Formula  Space group  Case  Functional  Result
Zr4CSb2P  #164  -  DFT-HSE06  lowest optical phonon at the zone centre (negative if imaginary) 89.24 cm⁻¹
tetragonal yttrium dicarbide  #139  -2% (001) biaxial strain  DFT-r2SCAN  lowest optical phonon at the zone centre (negative if imaginary) 363.1 cm⁻¹
BiRhO3  #161  at T = 600 K  DFT-r2SCAN  cubic forces at classical thermal displacements percent of harmonic 23; four phonon percent of heat carrying phonons scattering 9; tunnelling percent of conductivity 10
Ba2OTe  P4/nmm  N on O's site  r2SCAN+rVV10 with HSE06 band edges  emission width at 300 K (hole capture at charge -1) 0.40 eV